Simulation summary

Compound; Symmetry; Theory; Result
Ga2Y2Ge2N; I4/mmm, #139; PBEsol; "volume of the unit cell 257.2 Å³; number of atoms in the cell 14"
MnZnAg2O4; P2/m, #10; r2SCAN+U; volume of the unit cell (Z = 1) 96.32 Å³
La5GeS4; I4/m; r2SCAN+rVV10; "volume of the unit cell 527.6 Å³; number of formula units Z 2"
AlBN2; R3m, #160; LDA; volume of the unit cell (hexagonal axes, Z = 3) 96.05 Å³
L11 PdPt; R-3m, #166; r2SCAN; "volume of the unit cell (hexagonal axes) 90.64 Å³; number of formula units Z 3"
FeOI; P2/c, #13; LDA+U; volume of the unit cell (Z = 2) 117.1 Å³
HoRh; Pm-3m; LDA; "volume of the unit cell 36.56 Å³; number of formula units Z 1"
SnPtTe2S2; P-1; rev-vdW-DF2; "volume of the unit cell 298.6 Å³; number of atoms in the cell 12"
ZrTi3N2; Amm2; PBEsol; "volume of the unit cell 155.4 Å³; number of formula units Z 2"
CrV3O6; P1; r2SCAN+U; "volume of the unit cell 100.4 Å³; number of atoms in the cell 10"
BaNa4As2; R-3m, #166; WC; volume of the unit cell (hexagonal axes, Z = 3) 561.4 Å³
AlFeCo2; Cmmm, #65; PBEsol; "volume of the unit cell 89.08 Å³; number of atoms in the cell 8; volume per atom 11.13 Å³"
TiVO4; Cmmm; LDA; volume of the unit cell (Z = 2) 116.9 Å³
VGaO4; Cmmm, #65; vdW-DF-C09; "volume of the unit cell (Z = 2) 119.5 Å³; volume per atom 9.955 Å³"
Sn2LaCa; Amm2, #38; r2SCAN; "volume of the unit cell 250.0 Å³; number of atoms in the cell 8"
WTi3Si4; Pm; MACE-MPA-0 (machine-learned potential); "volume of the unit cell 115.4 Å³; number of formula units Z 1"
Mo2Ta; Cmme, #67; PET-OMat-S (machine-learned potential); volume of the unit cell (12 atoms) 198.7 Å³
YCuSnS3; Ama2; PBEsol; volume of the unit cell (Z = 4) 496.5 Å³
NpSnF6; Fm-3m; r2SCAN+U; volume of the unit cell (32 atoms) 758.1 Å³
ordered Al0.25Ga0.75H3; R-3m, #166; r2SCAN; volume of the unit cell (hexagonal axes, 48 atoms) 574.3 Å³
Ag2In2Si; Cm; LDA; "volume of the unit cell 192.1 Å³; number of formula units Z 2"
CoAg24Sb7O32; P1, #1; r2SCAN; "volume of the unit cell 873.6 Å³; number of atoms in the cell 64; volume per atom 13.65 Å³"
Kr; P6_3/mmc, #194; rVV10; "volume of the unit cell (2 atoms) 84.01 Å³; volume per atom 42.01 Å³"
D022 Al3V; -; LDA; "volume of the unit cell 112.6 Å³; number of formula units Z 2"
Tl2Gd2SrP4; Pnnm, #58; PBE+U; "volume of the unit cell 500.2 Å³; number of atoms in the cell 18"
GeSiO4; C222_1, #20; LDA; "volume of the unit cell 300.5 Å³; number of formula units Z 4"
Hg2Pt; P4/mmm, #123; r2SCAN; volume of the unit cell (Z = 1) 67.75 Å³
CaSb2; Cmcm, #63; PBEsol; "volume of the unit cell 325.2 Å³; number of formula units Z 4"
Si6GeSn5; P3m1, #156; PBEsol; volume of the unit cell (Z = 1) 310.9 Å³
CsCl-type RuTi; -; PBE; volume of the unit cell (2 atoms) 29.24 Å³
Ga5As3Se3; Pmm2, #25; r2SCAN+rVV10; volume of the unit cell (11 atoms) 260.0 Å³
HgCu2SiSe2Te2; C2, #5; r2SCAN; "volume of the unit cell 402.9 Å³; number of formula units Z 2"